compound, symmetry, case, method, median free path (heat carriers) [nm], median speed (heat carriers) [km/s], median lifetime (heat carriers) [ps]
MoMgCa₂O₆, P2₁/c, at 600 K, r2SCAN, 14, 3.8, 3.1
ThAgTlSe₃, Cmcm, at 300 K, r2SCAN+rVV10, 3.5, 1.2, 3.2
Zr3Pd4Bi4, I-42m, at 300 K, r2SCAN, 140, 1.9, 58
CuIrSiS4, Imma, at 600 K, r2SCAN, 91, 3.2, 24
GaRhRuTi, F-43m, at 300 K, r2SCAN, 32, 2.7, 13
DySBr, Pmmn, at 600 K, r2SCAN+rVV10, 6.2, 1.8, 3.9
zircon-type CrCaO₄, -, at 300 K, r2SCAN, 19, 3.3, 4.7
Ti6O, P-31m, at 300 K, r2SCAN, 22, 2.9, 8.5
Co3Cr4(PO4)6, P-1, at 300 K, r2SCAN+U, 57, 3.9, 12
GeO₂, I-42d, at 300 K, r2SCAN, 23, 2.9, 8.2
cubic perovskite CoRbF₃, -, at 300 K, r2SCAN+U, 5.2, 2.6, 2.7
InCoSr₂O₅, Cmc2₁, at 300 K, r2SCAN+U, 14, 2.5, 5.4
Mn₂GeO₄, Pnma, at 600 K, r2SCAN+U, 10, 3.0, 2.8
InVO₅P, P-1, at 300 K, r2SCAN+U, 52, 3.2, 14
CuAgPO₄, I-4, at 300 K, r2SCAN, 13, 2.1, 5.0
mullite-type Mn₂YO₅, -, at 600 K, r2SCAN+U, 26, 3.8, 5.5
MnCs₂F₅, P4/mmm, at 300 K, r2SCAN+U, 4.0, 1.7, 3.1
BaSr4Te5, I4/mmm, at 300 K, r2SCAN+rVV10, 29, 1.7, 15
layered LiCrO2, R-3m, at 600 K, r2SCAN+U, 6.0, 4.7, 1.2
Hf₂Mg₂BaO₇, I4/mmm, at 300 K, r2SCAN, 7.5, 2.9, 3.1
MgGeAs2, I-42d, at 300 K, r2SCAN, 170, 2.5, 65
CaScAlSiO6, P21/c, at 300 K, r2SCAN, 23, 3.9, 5.1
NbNaSeS, P6₃mc, at 600 K, r2SCAN, 14, 2.7, 5.2
V₅S₆, P-31c, at 300 K, r2SCAN, 54, 3.6, 14